CsGeClI2 (space group Pmmm)
functional: PET-OMAD-S (machine-learned potential)
unit cell volume: 180.1 Å³
number of atoms in the cell: 5

Be4ZrTi (space group Immm)
functional: SOGGA
unit cell volume (12 atoms): 146.7 Å³

ZnMn2O3 (space group Imm2)
functional: r²SCAN
unit cell volume: 149.9 Å³
number of atoms in the cell: 12
volume per atom: 12.49 Å³

ZrTi3Si4 (space group Pmmm)
functional: DFT-LDA
unit cell volume (8 atoms): 117.2 Å³

Y2AlN3 (space group Immm)
functional: HSE
unit cell volume (Z = 2): 151.4 Å³
volume per atom: 12.62 Å³

C10H11ClO4S (space group P2_1)
functional: r²SCAN+rVV10
unit cell volume (Z = 2): 533.5 Å³

U2PuO6 (space group Immm)
functional: r²SCAN+U
unit cell volume (18 atoms): 243.4 Å³

CaCdN (space group P4/nmm)
functional: r²SCAN+rVV10
unit cell volume (Z = 2): 103.8 Å³

Rb3V2Cl2F5 (space group I4/mmm)
functional: r²SCAN+U
unit cell volume: 449.0 Å³
number of formula units Z: 2
volume per atom: 18.71 Å³

Ta2TiMo9 (space group Immm)
functional: GGA-PBEsol
unit cell volume (24 atoms): 375.1 Å³

GeO2 (space group C2/c)
functional: GGA-PBE
unit cell volume: 397.3 Å³
number of formula units Z: 8

NbSi5C6 (space group P-4m2)
functional: GFN1-xTB (tight binding)
unit cell volume: 140.8 Å³
number of formula units Z: 1
volume per atom: 11.73 Å³

AlB3O6 (aluminum metaborate) (space group Pnma)
functional: r²SCAN
unit cell volume (Z = 4): 431.6 Å³
volume per atom: 10.79 Å³

CsKCa2P2 (space group P4mm)
functional: HSE
unit cell volume: 200.3 Å³
number of formula units Z: 1

Na2CuBi (space group Cmcm)
functional: r²SCAN50+SOC
unit cell volume: 410.5 Å³
number of atoms in the cell: 16

SbP4TaO10 (space group Pc)
functional: MACE-MPA-0 (machine-learned potential)
unit cell volume: 488.7 Å³
number of formula units Z: 2
volume per atom: 15.27 Å³